Calculated properties

formula, space group, functional, result
FeI2F2, Cmmm, r²SCAN+U+rVV10, "plasma frequency ωp 4.16 eV; vF,rms 11.6 ×10⁵ m/s; resistivity–mean free path product (ρλ) 32.8 ×10⁻¹⁶ Ω m²; minimum unscreened plasma frequency 0.17 eV; maximum plasma frequency 7.20 eV; resistivity–mean free path product along the best axis 11.0 ×10⁻¹⁶ Ω m²"
tetragonal LaPd2Sb2, "I4/mmm, tetragonal", r²SCAN, avg. Bader vol. (La) 23.9 Å^3; avg. Bader vol. (Pd) 20.6 Å^3; avg. Bader vol. (Sb) 25.1 Å^3
monoclinic Cs4UGe8O20, "P2_1/c, monoclinic", HSE, maximum absolute local magnetic moment on U (atomic-sphere integration) 1.66 μ_B
cubic YbAs, "Fm-3m, cubic", r²SCAN, total magnetic moment per atom 0.00 μB per atom